compound & symmetry & theory & remark & undoped carriers of each sign (300 K) [per cm³] & undoped carriers of each sign (600 K) [per cm³] & undoped carriers of each sign (900 K) [per cm³] \\
\hline
L12 Pt3Ti & - & r2SCAN+SOC & The undoped crystal's own electrons and holes change the coefficient by 10 μV/K or more up to 10²¹ per cm³ at 300 K, up to 10²¹ at 600 K and up to 10²¹ at 900 K, and the second set's often at heavier doping and lower temperature too. Those values, of which some even have their sign reversed, hang on the overlap, and on giving electrons and holes the same relaxation time. HSE06 gives these bands no gap & 9.8e+20 & 1.2e+21 & 1.5e+21 \\
cubic GaSm3C & Pm-3m & r2SCAN+SOC & The undoped crystal's own electrons and holes change the coefficient by 10 μV/K or more up to 10²⁰ per cm³ at 300 K, up to 10²¹ at 600 K and up to 10²¹ at 900 K, and the second set's often at heavier doping and lower temperature too. Those values hang on the overlap, and on giving electrons and holes the same relaxation time. r2SCAN can close a real gap & 2.6e+20 & 4.4e+20 & 6.9e+20 \\